1. Ti6N [P-31m]: HSE12s unit cell volume 105.8 Å³, number of atoms in the cell 7
2. CuPt-ordered InGaAs2 [R3m]: PBE+D3(BJ) unit cell volume (hexagonal axes) 308.9 Å³, number of formula units Z 3
3. rhombohedral RbIF6 [R-3, No. 148]: r2SCAN unit cell volume (hexagonal axes) 404.9 Å³, number of atoms in the cell 24, volume per atom 16.87 Å³
4. trigonal Sn3GeS2Se6 [P3m1, No. 156]: r2SCAN+D3(BJ)-ATM unit cell volume 298.3 Å³, number of atoms in the cell 12, volume per atom 24.86 Å³
5. NdCrOSe2 [C2/m]: r2SCAN volume of the unit cell (20 atoms) 371.6 Å³, volume per atom 18.58 Å³
6. monoclinic Sn8SSe5Te2 [Pm, No. 6]: rev-vdW-DF2 cell volume V (16 atoms) 451.6 Å³
7. kieserite (MgSO4·H2O): r2SCAN cell volume V (36 atoms) 355.7 Å³
8. CaF2-type NiSi2: PET-MAD-S 1.6 (machine-learned potential) volume of the conventional unit cell (12 atoms) 154.8 Å³
9. KCsMg2As2 [P4mm]: r2SCAN unit-cell volume 177.3 Å³, number of atoms in the cell 6
10. MnP-type PtSi: PET-MAD-S 1.6 (machine-learned potential) conventional cell volume 121.3 Å³, number of formula units Z 4, volume per atom 15.16 Å³
11. orthorhombic GeSi [Iba2, No. 45]: HSE06 cell volume V 311.7 Å³, number of atoms in the cell 16, volume per atom 19.48 Å³
12. orthorhombic Na2InI3 [Immm, No. 71]: LDA unit cell volume 406.6 Å³, number of formula units Z 2, volume per atom 33.88 Å³